## monoclinic Cr1 La2 O6 (C2/c, monoclinic), evaluated at temperature T = 300 K
r²SCAN results
cubic forces at classical thermal displacements percent of harmonic: 15

## SnGeTe3 (P-31m), at 600 K
r2SCAN+rVV10 results
cubic forces at classical thermal displacements percent of harmonic: 29
four phonon percent of heat carrying phonons scattering: 12
tunnelling percent of conductivity: 14

## Ni2ScSbO6 (R3), at 600 K
r2SCAN+U results
cubic forces at classical thermal displacements percent of harmonic: 20
four phonon percent of heat carrying phonons scattering: 6
tunnelling percent of conductivity: 7

## monoclinic C1 Mn1 O3 (P2/c, monoclinic), evaluated at temperature T = 600 K
r2SCAN+U results
cubic forces at classical thermal displacements percent of harmonic: 18
four phonon percent of heat carrying phonons scattering: 33
tunnelling percent of conductivity: 28

## monoclinic La1 O4 Ta1 (P2/c, monoclinic), evaluated at temperature T = 300 K
r²SCAN results
cubic forces at classical thermal displacements percent of harmonic: 14
four phonon percent of heat carrying phonons scattering: 4
tunnelling percent of conductivity: 5

## half-Heusler HoPtSb, evaluated at temperature T = 600 K
r²SCAN results
cubic forces at classical thermal displacements percent of harmonic: 22
four phonon percent of heat carrying phonons scattering: 14
tunnelling percent of conductivity: 3

## hexagonal Ni3 O8 Zn2 (P63mc, hexagonal), evaluated at temperature T = 600 K
r2SCAN+U results
cubic forces at classical thermal displacements percent of harmonic: 19
four phonon percent of heat carrying phonons scattering: 8
tunnelling percent of conductivity: 8

## monoclinic Fe1 Ge2 Mg1 O6 (C2/c, monoclinic), evaluated at temperature T = 600 K
r2SCAN+U results
cubic forces at classical thermal displacements percent of harmonic: 22
four phonon percent of heat carrying phonons scattering: 7
tunnelling percent of conductivity: 13

## CuPt-ordered Ga0.5Al0.5As, evaluated at temperature T = 600 K
r²SCAN results
cubic forces at classical thermal displacements percent of harmonic: 22
four phonon percent of heat carrying phonons scattering: 18
tunnelling percent of conductivity: 0.00

## orthorhombic Ag2 Ba1 Se4 Sn1 (I222, orthorhombic), evaluated at temperature T = 300 K
r2SCAN+rVV10 results
cubic forces at classical thermal displacements percent of harmonic: 22
four phonon percent of heat carrying phonons scattering: 27
tunnelling percent of conductivity: 27

## trigonal ordered Mg0.5Cd0.5Se (P3m1, trigonal), evaluated at temperature T = 300 K
r2SCAN+rVV10 results
cubic forces at classical thermal displacements percent of harmonic: 24
four phonon percent of heat carrying phonons scattering: 22
tunnelling percent of conductivity: 1

## tetragonal Co1 Cu1 F6 Fe1 (P42nm, tetragonal), evaluated at temperature T = 300 K
r2SCAN+U results
cubic forces at classical thermal displacements percent of harmonic: 24
four phonon percent of heat carrying phonons scattering: 18
tunnelling percent of conductivity: 25